## Hf2Hg(101) in I4/mmm, no. 139, Hf-terminated, with Hg beneath
r²SCAN results
mean of the two principal surface stresses (tension positive): 3.5 N/m

## tetragonal Heusler Rh2FeSn(101), terminated by half a plane of Fe, with Rh beneath
r²SCAN results
mean of the two principal surface stresses (tension positive): 0.7 N/m

## UNi2B2C(101) in I4/mmm, no. 139, terminated by half a plane of U, with Ni beneath
r²SCAN results
mean of the two principal surface stresses (tension positive): 1.0 N/m

## MoSi2(100) in Pnma, no. 62, Si-terminated, with Si and 2 Mo beneath
r²SCAN results
mean of the two principal surface stresses (tension positive): 1.4 N/m

## Ba2H3Br(10-11) in P-3m1, no. 164, terminated by half a plane of H, with H and Ba beneath
r²SCAN results
mean of the two principal surface stresses (tension positive): 0.2 N/m

## B2 ZrPd(110) in Pm-3m, no. 221, ZrPd-terminated, with ZrPd beneath
r²SCAN results
mean of the two principal surface stresses (tension positive): 3.4 N/m

## C12H6Br2Cu2FeN8(001) in C2/c, no. 15, H-terminated, with H beneath
r2SCAN+rVV10 results
mean of the two principal surface stresses (tension positive): -0.4 N/m

## GdFeO3-type BiMnO3(100), terminated by 2 O, with Bi beneath
r²SCAN results
mean of the two principal surface stresses (tension positive): 3.6 N/m

## NbRh(101) in Pmma, no. 51, Rh-terminated, with Nb beneath
r²SCAN results
mean of the two principal surface stresses (tension positive): 2.3 N/m

## trirutile-type Li2TiF6(001), LiF2-terminated, with TiF2 beneath
r²SCAN results
mean of the two principal surface stresses (tension positive): 0.0 N/m

## CuIn2PSe2 in I-4m2, (100) surface, ending in CuIn2PSe2 over CuIn2PSe2
r2SCAN+rVV10 results
mean of the two principal surface stresses (tension positive): 0.5 N/m